Ba2RhNbO6 in Fm-3m by PET-OMAD-S (machine-learned potential) => lowest optical phonon frequency at Γ (imaginary shown as negative) 120.8 cm-1, αV/3 (300 K) 8.231 ppm/°C, average Grüneisen parameter at 300 K 1.657, CP(T = 300 K) 203.7 J/(mol K), S_298.15 219.8 J/(mol K)
FeH3 in Pm-3m by r²SCAN => energy above the convex hull 391 meV/atom, cohesive energy of the solid 2.53 eV/atom, DOS at EF 0.30 per eV per atom, bare electronic specific heat coefficient γ 2.84 mJ/(mol K²), theoretical density 5.17 g cm⁻³
Mg2GaSn2 in Cmc2_1 by r²SCAN => energy above the convex hull 167 meV/atom, cohesive energy of the solid 2.55 eV/atom, DOS at EF 0.33 per eV per atom, bare electronic specific heat coefficient γ 3.90 mJ/(mol K²), theoretical density 5.15 g cm⁻³, SOC-corrected formation energy 0.004 eV/atom
TiZrGe in P4/nmm by PBEsol+DMFT => electronic specific heat coefficient 5.889 mJ/(mol K²)
MgLaCuP2 in P3m1 by r²SCAN => lowest optical phonon frequency at Γ (imaginary shown as negative) 102.6 cm-1, αV/3 (300 K) 13.72 ppm/°C, in-plane (⊥ c) coefficient of linear thermal expansion at 300 K 13.78 ppm/°C, linear thermal expansivity along c at 300 K 13.61 ppm/°C, average Grüneisen parameter at 300 K 1.808, CP(T = 300 K) 116.70 J/(mol K)
SrGeSe2 in Pmc2_1 by r2SCAN+rVV10 => phonon entropy Sph(50 K) 22.4 J/(mol K), phonon entropy Sph(100 K) 63.2 J/(mol K), phonon entropy Sph(200 K) 122.0 J/(mol K), phonon entropy Sph(298 K) 160.0 J/(mol K), phonon entropy Sph(600 K) 228.4 J/(mol K), phonon entropy Sph(1000 K) 278.8 J/(mol K)
amorphous 51.5In2O3·28.8GeO2·19.7ZnO by r2SCAN+rVV10 (remark: a learned potential made the glass) => vibrational entropy at 300 K 2.63 k_B per atom, ZPE 63.8 meV/atom
In3Sb2 in P-3m1 by r2SCAN+rVV10 => energy above the convex hull 131 meV/atom, cohesive energy of the solid 2.74 eV/atom, DOS at EF 0.33 per eV per atom, bare electronic specific heat coefficient γ 3.95 mJ/(mol K²), theoretical density 6.44 g cm⁻³, SOC-corrected formation energy -0.028 eV/atom
KRuO3 in Pm-3m by PBEsol+DMFT => electronic specific heat coefficient 13.900 mJ/(mol K²)
MnFe2 in Cmcm by r²SCAN => energy above the convex hull 98 meV/atom, cohesive energy of the solid 4.09 eV/atom, DOS at EF 0.30 per eV per atom, bare electronic specific heat coefficient γ 2.10 mJ/(mol K²), theoretical density 7.20 g cm⁻³
Na2Co(SeO4)2·2H2O in P-1 by r2SCAN+U => phonon entropy Sph(50 K) 28 J/(mol K), phonon entropy Sph(100 K) 97 J/(mol K), phonon entropy Sph(200 K) 232 J/(mol K), phonon entropy Sph(298 K) 344 J/(mol K), phonon entropy Sph(600 K) 589 J/(mol K), phonon entropy Sph(1000 K) 796 J/(mol K)
CsCo2MnBr8 in R-3 by r2SCAN+U+rVV10 => energy above the convex hull 82 meV/atom, DOS at EF 0.58 per eV per atom, bare electronic specific heat coefficient γ 16.4 mJ/(mol K²), theoretical density 4.42 g cm⁻³
YFeCoSi2 in I-4m2 by r²SCAN => energy above the convex hull 19 meV/atom, cohesive energy of the solid 5.22 eV/atom, DOS at EF 0.42 per eV per atom, bare electronic specific heat coefficient γ 4.95 mJ/(mol K²), theoretical density 5.88 g cm⁻³
LuThPd2 in Amm2 by r²SCAN => energy above the convex hull 0.0 meV/atom, cohesive energy of the solid 5.49 eV/atom, DOS at EF 0.76 per eV per atom, bare electronic specific heat coefficient γ 7.16 mJ/(mol K²), theoretical density 11.32 g cm⁻³, SOC-corrected formation energy -0.878 eV/atom
PdIn5 in Pmma by r²SCAN => cohesive energy of the solid 2.91 eV/atom, DOS at EF 0.35 per eV per atom, bare electronic specific heat coefficient γ 4.86 mJ/(mol K²), theoretical density 8.03 g cm⁻³
HfO2 in Pbcn by first-order quasi-harmonic phonons in HSE06 (with r2SCAN's k-mesh correction) => average linear thermal expansion coefficient at 300 K (HSE06) 2.7 ppm/°C, average linear CTE (300–1000 K, HSE06) 3.8 ppm/°C, thermodynamic Grüneisen parameter at 300 K calculated with the HSE06 hybrid functional 0.61, HSE06 thermal pressure coefficient at 300 K 1.56 MPa/K, Reuss bulk modulus BR at 300 K (HSE06) 190.5 GPa, Cp(300 K) from HSE06 57.6 J/(mol K) [observed: HfO2 (PbCl2 type, Pnma): bulk modulus 340 GPa; HfO2 (monoclinic, P21/c): linear thermal expansion coefficient 6.4 10⁻⁶/K (ceramic, mean up to the upper temperature); HfO2 (phase not stated): heat capacity 60.25 J/(mol K) (298.15 K)]
amorphous Si91Ca9 oxynitride with 12% N by r2SCAN+rVV10 (remark: a learned potential made the glass; the cells have voids) => vibrational entropy at 300 K 1.67 k_B per atom, ZPE 103 meV/atom
Sr3Ni3Ga4 in C2/m, double counting: fixed, bands: r2scan, kelvin: 600 by r2SCAN+DMFT at 600 K with a fixed double counting => proportion of states on the magnetic ions at the poorer edge of the DMFT band gap, defined as 0 if the gap is absent or set by a broad band 0.00 %, electronic heat capacity coefficient by DMFT 16.4 mJ/(mol K²)
Mg3PtAl3Sn2 in P-62m by r²SCAN => energy above the convex hull 49 meV/atom, cohesive energy of the solid 3.53 eV/atom, DOS at EF 0.15 per eV per atom, bare electronic specific heat coefficient γ 3.15 mJ/(mol K²), theoretical density 5.43 g cm⁻³, SOC-corrected formation energy -0.407 eV/atom
Co5Be3GeSi in R3m by r2SCAN, harmonic, at constant volume => CV(298 K) from r2SCAN harmonic phonons 203 J/(mol K)
CaNi2Al5 in Immm by r²SCAN => energy above the convex hull 24 meV/atom, cohesive energy of the solid 4.18 eV/atom, DOS at EF 0.33 per eV per atom, bare electronic specific heat coefficient γ 6.24 mJ/(mol K²), theoretical density 3.65 g cm⁻³
FeNi5 in C2/m by r²SCAN => energy above the convex hull 30 meV/atom, cohesive energy of the solid 4.71 eV/atom, DOS at EF 0.80 per eV per atom, bare electronic specific heat coefficient γ 11.22 mJ/(mol K²), theoretical density 9.01 g cm⁻³
Fe2Se3 in C2/m by r²SCAN => energy above the convex hull 97 meV/atom, cohesive energy of the solid 3.67 eV/atom, DOS at EF 0.21 per eV per atom, bare electronic specific heat coefficient γ 2.50 mJ/(mol K²), theoretical density 5.87 g cm⁻³
ordered GeTe0.5Se0.5 in Pm by r2SCAN+rVV10 => Cv(50 K) 24.0 J/(mol K), Cv(100 K) 39.8 J/(mol K), Cv(200 K) 47.0 J/(mol K), Cv(298 K) 48.6 J/(mol K), Cv(600 K) 49.6 J/(mol K), Cv(1000 K) 49.8 J/(mol K)